DFT results

[r2SCAN] orthorhombic Sc3CrC4 in Immm: unit cell volume (Z = 2) = 184.6 Å³, volume per atom = 11.54 Å³